- Rh3Zn2 (space group P4/mmm): r2SCAN energy above hull 51 meV/atom, cohesive energy 4.15 eV/atom, states at Fermi level 0.63 per eV per atom, unenhanced Sommerfeld coefficient 7.40 mJ/(mol K²), density 10.89 g/cm³
- NbIr2 (space group I4/mmm): PBEsol+DMFT electronic heat capacity coefficient γ 9.903 mJ/(mol K²)
- SrHfWO6 (space group P-31c): r2SCAN vibrational entropy (50 K) 22.5 J/(mol K), vibrational entropy (100 K) 62.1 J/(mol K), vibrational entropy (200 K) 136.8 J/(mol K), vibrational entropy (298 K) 198.0 J/(mol K), vibrational entropy (600 K) 332.1 J/(mol K), vibrational entropy (1000 K) 441.0 J/(mol K)
- ordered PbS0.25Se0.75 (space group P4/mmm): PBEsol entropy at 298.15 K 98.46 J/(mol K)
- Pt5Ni (space group Cmmm), (010) slab, 11.6 Å film: PBEsol+DMFT electronic heat capacity coefficient γ 30.960 mJ/(mol K²)
- CrNb2O6 (space group P42/mnm): r2SCAN+U isochoric heat capacity (50 K) 17.1 J/(mol K), isochoric heat capacity (100 K) 58.5 J/(mol K), isochoric heat capacity (200 K) 131.4 J/(mol K), isochoric heat capacity (298 K) 170.1 J/(mol K), isochoric heat capacity (600 K) 207.9 J/(mol K), isochoric heat capacity (1000 K) 217.8 J/(mol K)
- MgRh2Cu (space group C2/m): r2SCAN energy above hull 91 meV/atom, cohesive energy 4.28 eV/atom, states at Fermi level 0.68 per eV per atom, unenhanced Sommerfeld coefficient 6.40 mJ/(mol K²), density 8.80 g/cm³
- Ni3S4 (space group Fd-3m), double counting: fixed, kelvin: 600: PBEsol+DMFT at 600 K with a fixed double counting magnetic ions' share of the states at the poorer edge of the gap by DMFT, taken as 0 if there is no gap or a wide band sets it 0.00 %, electronic heat capacity coefficient by DMFT 14.7 mJ/(mol K²)
- Pt7Ni2 (space group P-31m), +2.4% biaxial strain in the (11-20) plane: PBEsol+DMFT electronic heat capacity coefficient γ 61.713 mJ/(mol K²)
- RuRhIn2 (space group Fm-3m): r2SCAN energy above hull 59 meV/atom, cohesive energy 4.42 eV/atom, states at Fermi level 0.31 per eV per atom, unenhanced Sommerfeld coefficient 2.96 mJ/(mol K²), density 10.99 g/cm³
- La3CoGa3Sn2 (space group P-62m): r2SCAN energy above hull 136 meV/atom, cohesive energy 4.12 eV/atom, states at Fermi level 0.40 per eV per atom, unenhanced Sommerfeld coefficient 8.46 mJ/(mol K²), density 6.94 g/cm³, formation energy with spin-orbit coupling -0.615 eV/atom
- Sc3Zr2TiN6 (space group C2/m): r2SCAN energy above hull 28 meV/atom, cohesive energy 6.81 eV/atom, states at Fermi level 0.28 per eV per atom, unenhanced Sommerfeld coefficient 7.9 mJ/(mol K²), density 5.51 g/cm³